Calculations on interstitial B in Sr4Pd5Zn3 (space group P-6m2) with DFT (r2SCAN) (remark: with one Pd atom pushed out of its site) yield a volume that one added B atom takes up of -13.1 Å³.